1. HfZrO4 [P-4m2], O vacancy, site 2g at 0 0.5 0.2, in the growth that favours it most: r2SCAN with HSE06 band edges (remark: further charges may be stable) ΔE_f(q = +2) with the Fermi energy at the VBM -8.13 eV, ΔE_f(q = +1) with the Fermi energy at the VBM -3.44 eV, ΔE_f(q = 0) with the Fermi energy at the VBM 1.09 eV
2. BaCoP2O7 [P-1], neutral vacant Co site, Co-rich: r2SCAN+U ΔE_f 4.97 eV
3. RbPuI4 [C2/m]: r2SCAN+rVV10 theoretical smallest valence-to-conduction band separation at the same k-point 0.86 eV, theoretical band gap in the presence of spin-orbit coupling 0.68 eV
4. Zn2VN3 [Cmc21], vacant Zn site: r2SCAN with HSE06 band edges (remark: further charges may be stable) zero-phonon line (ZPL) for electron capture at q = +3 1.46 eV, relaxation energy E_rel (electron capture, initial charge +3) 0.31 eV, average vibrational quantum for electron capture by a centre of charge +3 88 meV, classical electron capture barrier for charge state +3 1.07 eV, emission peak energy for radiative electron capture in charge state +3 1.15 eV, spectral width of the emission at room temperature (e⁻ capture, initial q = +3) 0.40 eV
5. ordered Cs1.5K0.5CoBr4 [P-3m1]: r2SCAN+U+rVV10 shifted to the HSE06 gap static index of refraction (electronic only) 1.69, electronic dielectric constant 2.84, RI at 589 nm 1.71, birefringence Δn at long wavelengths 0.039, Δn at 589 nm 0.044, reciprocal dispersive power 33
6. Ba2ZnPuS5 [Cmc21]: r2SCAN+rVV10 Pu magnetic moment 4.01 μ_B
7. La2MgCoSn [P4/mmm]: DFT (r2SCAN) principal EFG component V_zz at the Sn site -9.23 ×10²¹ V/m², asymmetry parameter η of the Sn EFG tensor 0.00
8. KDyP4O12 [C2/c]: DFT (r2SCAN) wavenumber of the most intense infrared band 987 cm^-1, intensity of the strongest infrared line 2023 km/mol, total intensity of the IR-active modes 12830 km/mol, highest polar LO phonon frequency 1357 cm^-1
9. NbPt [Pm-3m]: PBEsol+DMFT maximum dynamically screened moment of a d shell in the paramagnetic state 0.276 μ_B, maximum instantaneous local moment of a d shell 1.778 μ_B, quasiparticle mass enhancement 1/Z 1.159
10. WV3S8 [P-6m2]: HISS net magnetization 0.25 μB/atom
11. NaLaCdBr6 [P-31c]: r2SCAN + SOC valence-band spin-splitting energy 0.00 meV, valence-band spin-splitting coefficient α 0.00 eV Å, spin splitting Δ_CB 0.00 meV, SOC-induced spin-splitting parameter α (conduction band) 0.00 eV Å
12. Ba8Au2Sb [Cm]: DFT (r2SCAN) nearest-neighbour Ba–Au distance 3.25 angstrom, nearest-neighbour Ba–Sb distance 3.48 angstrom